crystal, symmetry, functional, conventional cell volume (16 atoms) [Å³]
MgPtPdSi, F-43m, PBEsol, 228.7